Simulation summary

crystal; symmetry; method; density of states within about 0.4 eV of the Fermi level [states/eV per atom]; spin polarisation near the Fermi level [%]; largest spin moment on one atom [μB]
RuFeIrSi; F-43m, #216; HSE06; 0.421; -28.55; 3.604